the Bethe-Salpeter equation for an X-ray absorption spectrum (on r2SCAN's bands) run on (HF)3(NF3) [R3] finished: σ_abs at the first N K-edge XAS peak (BSE) = 25.625 Mb
PBEsol run on gallium aluminum sulfide Ga3AlS6 [R3, No. 146], Sn_Ga (site 2 of 3), 1 of 9 replaced (remark: doubtful) finished: net μ_spin per cell = 0.367 μ_B, highest spin magnetic moment among all atomic sites = 0.068 μ_B
r2SCAN+U run on NiMnTe2O6 [P21/c, No. 14] finished: magnetic moment per atom = 0.00 Bohr magnetons per atom
r²SCAN run on ThOCl [P4/nmm, No. 129] finished: calculated energy gap = 0.00 eV
r²SCAN run on LaLiNH [P3m1, No. 156] finished: mass density = 4.04 g/cc, cohesive energy E_c = 3.98 eV atom⁻¹
B3LYP run on Sn2Ge2SSe3 [Pm, No. 6], +0.75% shear, axes [001] and [100] finished: calculated energy gap = 1.79 eV
PBEsol run on sodium zinc oxide NaZnO4 [P2/m, No. 10], +0.75% uniaxial strain parallel to [010] finished: distance from Zn to its farthest first-shell neighbor = 2.095 angstrom, average Poisson strain = -0.235 %
LDA run on α-TiNI [Pmmn, No. 59], 2D slab, N = 2 layers finished: energy of cleavage = 0.15 J/m^2
r²SCAN run on vanadium beryllium carbide V2BeC2 [P-3m1, No. 164] finished: magnetic moment per atom = 0.00 Bohr magnetons per atom
HSE06 run on cadmium aluminum oxide Cd2Al3O6 [I-43m, No. 217] finished: calculated E_g^dir = 4.14 eV
HSE06 run on ZnSi4P4Br2 [Pm] finished: calculated energy gap = 0.73 eV
G0W0 from r2SCAN, before the exciton run on BeCO3 [Ama2, No. 40] finished: calculated G₀W₀ quasiparticle gap (excitonic effects neglected) = 10.29 eV
PBEsol run on Cu2SbS4 [P-3m1, No. 164] finished: magnetic moment per atom = 0.00 Bohr magnetons per atom
r²SCAN run on copper scandium gallium oxide Cu2ScGaO4 [R-3m, No. 166], 1/1 superlattice (remark: doubtful: two programs disagree under PBEsol) finished: harmonic mean of the directional hole effective masses = 8.551 m0
PBE run on rhombohedral GeTe, biaxially strained by -3% in the (0001) plane, cell otherwise fixed finished: wavenumber of the lowest-lying optical phonon at the Brillouin zone centre (negative if imaginary) = 104.1 cm⁻¹
r2SCAN+rVV10 run on cadmium tin selenide Cd3SnSe5 [C222, No. 21] finished: magnetic moment per atom = 0.00 Bohr magnetons per atom
HSE06, on the structure from r2SCAN run on cubic TaCsO3 finished: high-frequency dielectric constant (HSE06) = 5.23
r²SCAN run on manganese chromium sulfide MnCrS2 [R3m, No. 160] finished: mass density = 3.42 g/cc, cohesive energy E_c = 4.05 eV atom⁻¹, DOS at the Fermi level = 0.453 per eV per atom
r²SCAN run on scandium tin boride Sc2SnB2 [P-6m2, No. 187] finished: mass density = 5.09 g/cc, cohesive energy E_c = 5.49 eV atom⁻¹, DOS at the Fermi level = 0.584 per eV per atom
r2SCAN+rVV10 run on SmAsTe [Pnma, No. 62] finished: mass density = 7.48 g/cc, decomposition energy (negative if stable) = -80 meV per atom
PBE+U, of the electrons alone, at long wavelengths run on cesium nickel oxide CsNiO2 [C2/m, No. 12] finished: refractive index (RI) = 1.927, birefringence = 0.791
PBE run on titanium tantalum carbide TiTaC [Cmmm, No. 65] finished: volume per atom = 13.6 Å³ per atom
r2SCAN+rVV10 run on strontium magnesium gold telluride Sr3Mg2Au2Te2 [R-3m, No. 166] finished: formation energy = -1.15 eV atom⁻¹
GFN1-xTB (tight binding) run on diamond (C) finished: average electron effective mass = 0.37 m0; vs experiment: electron mass = 0.386 m_e (diamond, single crystal, conductivity, time-resolved cyclotron resonance)